Computed values

According to r²SCAN+U, CdCoF6 in R-3 has a pressure derivative of the band gap of -36.1 meV/GPa, a calculated band gap volume deformation potential of 1.17 eV, a calculated rate of change of the minimum vertical gap with the natural logarithm of volume of 0.99 eV, a d(log moment)/d(log volume) of 0.18 and a bulk modulus of elasticity of 32.5 GPa.